Calculated properties

Calculations on tetragonal LaTiRh₂Al [No. 119] with DFT-r2SCAN yield an energy above hull (E_hull) of 60 meV atom⁻¹, an E_coh per atom of 5.45 eV per atom, a N(E_F) of 0.88 per eV per atom, a bare Sommerfeld coefficient of 10.35 mJ/(mol K²) and a ρ of 7.23 g cm⁻³.
With DFT-r2SCAN, we obtain for cubic Ni₃VS₄ [No. 215] an energy above hull (E_hull) of 5 meV atom⁻¹, an E_coh per atom of 4.51 eV per atom, a N(E_F) of 0.30 per eV per atom, a bare Sommerfeld coefficient of 5.68 mJ/(mol K²) and a ρ of 4.10 g cm⁻³.
With DFT-r2SCAN, we obtain for AgMn3Cr8S16 [R3m] an energy above hull (E_hull) of 0.0 meV atom⁻¹, an E_coh per atom of 4.16 eV per atom, a N(E_F) of 0.26 per eV per atom, a bare Sommerfeld coefficient of 17.1 mJ/(mol K²) and a ρ of 3.84 g cm⁻³.
Calculations on Li3ScCd4 [P4/mmm] with DFT-r2SCAN yield an energy above hull (E_hull) of 21 meV atom⁻¹, an E_coh per atom of 1.89 eV per atom, a N(E_F) of 0.46 per eV per atom, a bare Sommerfeld coefficient of 8.72 mJ/(mol K²) and a ρ of 5.68 g cm⁻³.
Calculations on orthorhombic Fe₂CoPt₃ [No. 65] with DFT-r2SCAN yield an energy above hull (E_hull) of 24 meV atom⁻¹, an E_coh per atom of 5.47 eV per atom, a N(E_F) of 0.65 per eV per atom, a bare Sommerfeld coefficient of 9.12 mJ/(mol K²), a ρ of 15.22 g cm⁻³ and a ΔE_f with SOC of -0.271 eV per atom.
With DFT-r2SCAN, we obtain for Sm2Zn6Ge3 [P-62m] an energy above hull (E_hull) of 0.0 meV atom⁻¹, a N(E_F) of 0.13 per eV per atom, a bare Sommerfeld coefficient of 3.4 mJ/(mol K²) and a ρ of 7.56 g cm⁻³.
With DFT-r2SCAN, we obtain for trigonal Ca₄Cr₇Al₅₁ [No. 164] an energy above hull (E_hull) of 16 meV atom⁻¹, an E_coh per atom of 3.63 eV per atom, a N(E_F) of 0.34 per eV per atom, a bare Sommerfeld coefficient of 49.0 mJ/(mol K²) and a ρ of 3.07 g cm⁻³.
Calculations on LiCuAu2 [P4/mmm] with DFT-r2SCAN yield an energy above hull (E_hull) of 0.0 meV atom⁻¹, an E_coh per atom of 3.40 eV per atom, a N(E_F) of 0.25 per eV per atom, a bare Sommerfeld coefficient of 2.32 mJ/(mol K²), a ρ of 13.29 g cm⁻³ and a ΔE_f with SOC of -0.328 eV per atom.
With DFT-r2SCAN, we obtain for monoclinic Ba₂Fe₃B₅ [No. 5] an energy above hull (E_hull) of 325 meV atom⁻¹, an E_coh per atom of 4.89 eV per atom, a N(E_F) of 0.41 per eV per atom, a bare Sommerfeld coefficient of 9.6 mJ/(mol K²) and a ρ of 5.81 g cm⁻³.
With DFT-r2SCAN, we obtain for tetragonal Ti₂NiZn [No. 99] an energy above hull (E_hull) of 46 meV atom⁻¹, an E_coh per atom of 4.16 eV per atom, a N(E_F) of 0.65 per eV per atom, a bare Sommerfeld coefficient of 6.08 mJ/(mol K²) and a ρ of 6.40 g cm⁻³.
Calculations on monoclinic Au₅Ge₂Sb₂ [No. 12] with DFT-r2SCAN yield an energy above hull (E_hull) of 101 meV atom⁻¹, an E_coh per atom of 3.26 eV per atom, a N(E_F) of 0.39 per eV per atom, a bare Sommerfeld coefficient of 8.37 mJ/(mol K²), a ρ of 11.29 g cm⁻³ and a ΔE_f with SOC of 0.066 eV per atom.
Calculations on tetragonal Sr₂Pd₃AuSn₄ [No. 115] with DFT-r2SCAN yield an energy above hull (E_hull) of 13 meV atom⁻¹, an E_coh per atom of 3.94 eV per atom, a N(E_F) of 0.43 per eV per atom, a bare Sommerfeld coefficient of 10.0 mJ/(mol K²), a ρ of 8.19 g cm⁻³ and a ΔE_f with SOC of -0.705 eV per atom.
Calculations on trigonal CrCoGaC [No. 164] with DFT-r2SCAN yield an energy above hull (E_hull) of 105 meV atom⁻¹, an E_coh per atom of 4.66 eV per atom, a N(E_F) of 0.44 per eV per atom, a bare Sommerfeld coefficient of 4.12 mJ/(mol K²) and a ρ of 7.43 g cm⁻³.
With DFT-r2SCAN, we obtain for orthorhombic Sc₂AuGa₃ [No. 25] an energy above hull (E_hull) of 32 meV atom⁻¹, an E_coh per atom of 4.03 eV per atom, a N(E_F) of 0.51 per eV per atom, a bare Sommerfeld coefficient of 7.20 mJ/(mol K²), a ρ of 7.66 g cm⁻³ and a ΔE_f with SOC of -0.715 eV per atom.
With DFT-r2SCAN, we obtain for orthorhombic Y₃Rh [No. 62] an energy above hull (E_hull) of 0.0 meV atom⁻¹, an E_coh per atom of 4.97 eV per atom, a N(E_F) of 0.91 per eV per atom, a bare Sommerfeld coefficient of 8.56 mJ/(mol K²) and a ρ of 5.63 g cm⁻³.
With DFT-r2SCAN, we obtain for rhombohedral Ba₃Pd₂Ag [No. 167] an energy above hull (E_hull) of 27 meV atom⁻¹, an E_coh per atom of 3.32 eV per atom, a N(E_F) of 0.61 per eV per atom, a bare Sommerfeld coefficient of 8.58 mJ/(mol K²) and a ρ of 6.17 g cm⁻³.
Calculations on hexagonal La₃RhIn₃Si₂ [No. 189] with DFT-r2SCAN yield an energy above hull (E_hull) of 78 meV atom⁻¹, an E_coh per atom of 4.52 eV per atom, a N(E_F) of 0.28 per eV per atom, a bare Sommerfeld coefficient of 5.94 mJ/(mol K²) and a ρ of 7.02 g cm⁻³.
Calculations on Rb6Au2S [Pnnm] with DFT-r2SCAN yield an energy above hull (E_hull) of 75 meV atom⁻¹, an E_coh per atom of 2.07 eV per atom, a N(E_F) of 0.28 per eV per atom, a bare Sommerfeld coefficient of 5.94 mJ/(mol K²), a ρ of 3.09 g cm⁻³ and a ΔE_f with SOC of -0.456 eV per atom.
With DFT-r2SCAN, we obtain for tetragonal Sc₂Rh₅AgB₂ [No. 127] an energy above hull (E_hull) of 35 meV atom⁻¹, an E_coh per atom of 5.76 eV per atom, a N(E_F) of 0.48 per eV per atom, a bare Sommerfeld coefficient of 11.2 mJ/(mol K²) and a ρ of 8.95 g cm⁻³.
With r²SCAN+rVV10, we obtain for GaZr4S8 [R-3m] an energy above hull (E_hull) of 57 meV atom⁻¹, an E_coh per atom of 5.59 eV per atom, a N(E_F) of 0.30 per eV per atom, a bare Sommerfeld coefficient of 9.2 mJ/(mol K²) and a ρ of 3.85 g cm⁻³.
With r²SCAN+rVV10, we obtain for hexagonal Dy₅Sb₃ [No. 193] an energy above hull (E_hull) of 0.0 meV atom⁻¹, a N(E_F) of 0.68 per eV per atom, a bare Sommerfeld coefficient of 12.80 mJ/(mol K²), a ρ of 9.11 g cm⁻³, a total magnetic moment μ_tot excluding 4f electrons of 0.00 μB per formula unit and a ΔE_f with SOC of -1.114 eV per atom.
With r²SCAN+rVV10, we obtain for monoclinic Y₂Sb₂O [No. 12] an energy above hull (E_hull) of 87 meV atom⁻¹, an E_coh per atom of 5.41 eV per atom, a N(E_F) of 0.18 per eV per atom, a bare Sommerfeld coefficient of 2.10 mJ/(mol K²), a ρ of 5.93 g cm⁻³ and a ΔE_f with SOC of -1.985 eV per atom.
Calculations on tetragonal Zr₈ZnC₄ [No. 87] with DFT-r2SCAN yield an energy above hull (E_hull) of 91 meV atom⁻¹, an E_coh per atom of 6.61 eV per atom, a N(E_F) of 0.57 per eV per atom, a bare Sommerfeld coefficient of 17.4 mJ/(mol K²) and a ρ of 6.27 g cm⁻³.
With DFT-r2SCAN, we obtain for LiMgPdSn-type MnFeCoSi an energy above hull (E_hull) of 71 meV atom⁻¹, an E_coh per atom of 4.63 eV per atom, a N(E_F) of 0.30 per eV per atom, a bare Sommerfeld coefficient of 2.84 mJ/(mol K²) and a ρ of 7.63 g cm⁻³.
Calculations on cubic NpRh₃H [No. 221] with DFT-r2SCAN yield an energy above hull (E_hull) of 0.0 meV atom⁻¹, an E_coh per atom of 5.11 eV per atom, a N(E_F) of 0.82 per eV per atom, a bare Sommerfeld coefficient of 9.70 mJ/(mol K²), a ρ of 13.47 g cm⁻³ and a ΔE_f with SOC of -0.516 eV per atom.
Calculations on tetragonal KTl₂Cu₂F₇ [No. 139] with DFT-r2SCAN yield an energy above hull (E_hull) of 20 meV atom⁻¹, an E_coh per atom of 3.67 eV per atom, a N(E_F) of 0.15 per eV per atom, a bare Sommerfeld coefficient of 4.2 mJ/(mol K²), a ρ of 6.48 g cm⁻³ and a ΔE_f with SOC of -2.058 eV per atom.
With DFT-r2SCAN, we obtain for monoclinic FePt₈Al₂ [No. 12] an energy above hull (E_hull) of 80 meV atom⁻¹, an E_coh per atom of 5.75 eV per atom, a N(E_F) of 0.67 per eV per atom, a bare Sommerfeld coefficient of 17.5 mJ/(mol K²), a ρ of 17.07 g cm⁻³ and a ΔE_f with SOC of -0.517 eV per atom.
Calculations on orthorhombic V₁₂NiGa₃ [No. 47] with DFT-r2SCAN yield an energy above hull (E_hull) of 34 meV atom⁻¹, an E_coh per atom of 4.54 eV per atom, a N(E_F) of 1.08 per eV per atom, a bare Sommerfeld coefficient of 40.8 mJ/(mol K²) and a ρ of 6.87 g cm⁻³.
Calculations on monoclinic Pd₈Au₂Sn [No. 12] with DFT-r2SCAN yield an energy above hull (E_hull) of 0.0 meV atom⁻¹, an E_coh per atom of 4.15 eV per atom, a N(E_F) of 0.63 per eV per atom, a bare Sommerfeld coefficient of 16.4 mJ/(mol K²), a ρ of 13.08 g cm⁻³ and a ΔE_f with SOC of -0.248 eV per atom.
With r²SCAN+rVV10, we obtain for GaSi2Te6 [C2/c] an energy above hull (E_hull) of 97 meV atom⁻¹, an E_coh per atom of 3.15 eV per atom, a N(E_F) of 0.44 per eV per atom, a bare Sommerfeld coefficient of 9.45 mJ/(mol K²), a ρ of 5.06 g cm⁻³ and a ΔE_f with SOC of -0.068 eV per atom.
Calculations on tetragonal Ca₂Rh₄ZnGa₃ [No. 115] with DFT-r2SCAN yield an energy above hull (E_hull) of 28 meV atom⁻¹, an E_coh per atom of 4.29 eV per atom, a N(E_F) of 0.32 per eV per atom, a bare Sommerfeld coefficient of 7.5 mJ/(mol K²) and a ρ of 7.08 g cm⁻³.
Calculations on cubic Sc₁₂Ni₆Al [No. 204] with DFT-r2SCAN yield an energy above hull (E_hull) of 22 meV atom⁻¹, an E_coh per atom of 4.56 eV per atom, a N(E_F) of 0.91 per eV per atom, a bare Sommerfeld coefficient of 40.5 mJ/(mol K²) and a ρ of 4.21 g cm⁻³.